We ran DFT-r2SCAN on Na1 Nd1 S2 (0001) (R-3m, #166) (terminated by half a plane of Na over S, from the bulk band edges) (remark: 4f levels left out) and found that its surface ionization energy is 3.8 eV.
Measurements on F3 Tl1 (Pnma) find a formation enthalpy of -136.9 kcal/mol, or -1.484 eV/atom (298 K). When F3 Tl1 (Immm, #71) is calculated with DFT-r2SCAN, the formation energy is -1.9 eV/atom.
We ran r²SCAN+rVV10 on C4H4KN3O5 (P21/c, #14) and found that its energy above hull is 163 meV/atom, its cohesive energy is 4.90 eV/atom and its density is 1.96 g/cm³.
When Ag3 Bi1 Te3 (R-3, #148) is calculated with r²SCAN+rVV10, the field gradient Vzz (Ag) is -5.40 ×10²¹ V/m², the field gradient's asymmetry (Ag) is 0.87, the field gradient Vzz (Bi) is 4.24 ×10²¹ V/m², the field gradient's asymmetry (Bi) is 0.00, the quadrupole coupling size (Bi) is 43.3 MHz and the highest NQR line (Bi) is 7.22 MHz.
We ran r²SCAN+rVV10 shifted to the HSE06 gap on Au3 Rb1 Se2 (P-3m1, #164) and found that its refractive index at 589 nm (across c) is 3.07 and its refractive index at 589 nm (along c) is 2.76.
When cubic ZrRh3(100) deposited on γ-Bi2MoO6(110) is calculated with r²SCAN+rVV10 with HSE06 band edges (remark: this method failed a lab check: a barrier's change between two metals on one substrate), the electron barrier is 0.30 eV and the hole barrier is 2.75 eV.
We ran r²SCAN+U on Cu10MgO2(PO4)6 (P-1) and found that its formation energy is -1.8 eV/atom.
When Al2 Zn1 (P4/nmm, #129) is calculated with r²SCAN+rVV10, the net magnetic moment is 0.0 μB/atom.
When Co1 F6 Li1 Mg1 (P42nm, #102) is calculated with r²SCAN+U, the Neel temperature is 0.46 K, the mean field temperature is 6.9 K and the Curie Weiss temperature is -6.5 K.
We ran DFT-HSE06 on As on Te's site next to P on Te's site in zinc-blende CdTe (F-43m) (remark: a lower state of As_Te–P_Te(+1) may be missing) and found that its metastable transition level above valence band (+1/0) is 0.60 eV and its metastable transition level below conduction band (+1/0) is 0.91 eV.
We ran DFT-r2SCAN on O8 Ta1 Te2 Y1 (Cmce, #64) and found that its electron mass (along a) is 1.0 m_e, its electron mass (along b) is 1.7 m_e and its electron mass (along c) is 2.2 m_e.
When electrons in YBiV2O8 (I-4m2) is calculated with r²SCAN + spin-orbit coupling, the highest power factor over relaxation time (300 K) is 16 ×10¹⁰ W/(m K² s), the highest power factor over relaxation time (600 K) is 25 ×10¹⁰ W/(m K² s) and the highest power factor over relaxation time (900 K) is 27 ×10¹⁰ W/(m K² s).